CsTl2ZrBr8 in P2/m, no. 10 | r2SCAN+rVV10 | interband part of Im ε(ω) at a photon energy of 3 eV: 0.86 | interband part of Im ε(ω) at a photon energy of 5 eV: 1.9